{"compound": "monoclinic Cs2SnP2Se6", "space_group": "#14", "method": "DFT-PBE", "unit cell volume [Å³]": 1587, "number of formula units Z": 4, "volume per atom [Å³]": 36.06}
{"compound": "monoclinic Pt6Ni2Al", "space_group": "#12", "method": "EAM (force field)", "unit cell volume (18 atoms) [Å³]": 252.8}
{"compound": "GaAlP2", "space_group": "R3m", "method": "SCAN+rVV10", "unit cell volume (hexagonal axes) [Å³]": 485.9, "number of atoms in the cell": 24, "volume per atom [Å³]": 20.25}
{"compound": "tetragonal TaRhIr2", "space_group": "#123", "method": "SevenNet-l3i5 (machine-learned potential)", "unit cell volume (Z = 1) [Å³]": 60.42, "volume per atom [Å³]": 15.10}
{"compound": "BaMgO2", "space_group": "P4/nmm", "method": "rigid-ion Morse (force field)", "unit cell volume (Z = 2) [Å³]": 121.7}
{"compound": "monoclinic NbWO4", "space_group": "#14", "method": "MACE-MPA-0 (machine-learned potential)", "unit cell volume [Å³]": 137.2, "number of formula units Z": 2, "volume per atom [Å³]": 11.43}
{"compound": "cubic lanthanum hexaboride (LaB6)", "space_group": "#221", "method": "DFT (LDA)", "unit cell volume [Å³]": 68.81, "number of atoms in the cell": 7, "volume per atom [Å³]": 9.831}
{"compound": "ZrZn7", "space_group": "P4/mmm", "method": "DFT-r2SCAN", "unit cell volume [Å³]": 121.5, "number of formula units Z": 1}
{"compound": "tetragonal ordered Cs0.5Li0.5CuS2", "space_group": "#121", "method": "r2SCAN+rVV10", "unit cell volume (16 atoms) [Å³]": 348.5}
{"compound": "cubic SrYAl4", "space_group": "#216", "method": "PET-OMAD-S (machine-learned potential)", "unit cell volume (24 atoms) [Å³]": 508.0}
{"compound": "C4H8Cl4O2Te", "space_group": "Cmcm", "method": "r2SCAN+rVV10", "unit cell volume [Å³]": 990.3, "number of formula units Z": 4, "volume per atom [Å³]": 13.03}
{"compound": "rhombohedral Au2CuSn", "space_group": "#160", "method": "DFT-PBEsol", "unit cell volume (hexagonal axes, Z = 3) [Å³]": 221.6, "volume per atom [Å³]": 18.47}
{"compound": "YNiAu", "space_group": "P21/c", "method": "DFT-PBEsol", "unit cell volume [Å³]": 217.8, "number of atoms in the cell": 12}
{"compound": "trigonal CdZn7Se8", "space_group": "#156", "method": "DFT-HSE06", "unit cell volume [Å³]": 381.5, "number of formula units Z": 1, "volume per atom [Å³]": 23.85}
{"compound": "Fe2Co6Al17Ge3", "space_group": "Amm2", "method": "DFT-r2SCAN", "unit cell volume [Å³]": 758.8, "number of formula units Z": 2}
{"compound": "BaSrHfZrO6", "space_group": "F-43m", "method": "DFT (LDA)", "unit cell volume [Å³]": 557.0, "number of atoms in the cell": 40, "volume per atom [Å³]": 13.92}
{"compound": "monoclinic Ga4In2N3Sb3", "space_group": "#8", "method": "DFT-PBEsol", "unit cell volume (24 atoms) [Å³]": 473.6, "volume per atom [Å³]": 19.73}
{"compound": "Sn2P2TeSe", "space_group": "Imm2", "method": "DFT-HSE06", "unit cell volume [Å³]": 308.2, "number of formula units Z": 2}
{"compound": "monoclinic Pb6Se2STe3", "space_group": "#8", "method": "GFN1-xTB (tight binding)", "unit cell volume (24 atoms) [Å³]": 657.9, "volume per atom [Å³]": 27.41}
{"compound": "rhombohedral perovskite lanthanum aluminium oxide", "method": "DFT-PBEsol", "unit cell volume (hexagonal axes, Z = 6) [Å³]": 323.7}
{"compound": "triclinic P2TeO7", "space_group": "#2", "method": "r2SCAN+rVV10", "unit cell volume [Å³]": 250.2, "number of atoms in the cell": 20, "volume per atom [Å³]": 12.51}
{"compound": "orthorhombic Cs2ZnGe3Te8", "space_group": "#19", "method": "LAK", "unit cell volume [Å³]": 2252, "number of formula units Z": 4}
{"compound": "orthorhombic Rb4HCl3", "space_group": "#65", "method": "DFT-PBEsol", "unit cell volume [Å³]": 533.2, "number of formula units Z": 2}
{"compound": "tetragonal LaMgSiB3", "space_group": "#139", "method": "DFT-r2SCAN", "unit cell volume [Å³]": 352.8, "number of atoms in the cell": 24}
{"compound": "CdCo3O4", "space_group": "P-4m2", "method": "DFT-r2SCAN", "remark": "not the ground state", "unit cell volume (Z = 1) [Å³]": 101.8}
{"compound": "wurtzite gallium monophosphide", "method": "DFT-PBE", "unit cell volume (4 atoms) [Å³]": 83.36}
{"compound": "monoclinic GaAl4BAs6", "space_group": "#8", "method": "GAM", "unit cell volume (Z = 2) [Å³]": 533.9, "volume per atom [Å³]": 22.24}
{"compound": "Ba2Cu2MnO2Se2", "space_group": "I4/mmm", "method": "DFT-r2SCAN", "unit cell volume [Å³]": 337.6, "number of formula units Z": 2}
{"compound": "orthorhombic InBi3S2SeTe3", "space_group": "#44", "method": "DFT-r2SCAN", "unit cell volume [Å³]": 588.6, "number of atoms in the cell": 20}
{"compound": "Ti3W", "space_group": "Fm-3m", "method": "EAM (force field)", "unit cell volume (Z = 4) [Å³]": 275.9}
{"compound": "tetragonal ordered InP0.25As0.25Sb0.5", "space_group": "#82", "method": "DFT-r2SCAN", "unit cell volume [Å³]": 494.1, "number of atoms in the cell": 16, "volume per atom [Å³]": 30.88}
{"compound": "FeRh3Pt12", "space_group": "P4/mmm", "method": "DFT-r2SCAN", "unit cell volume (Z = 1) [Å³]": 238.1, "volume per atom [Å³]": 14.88}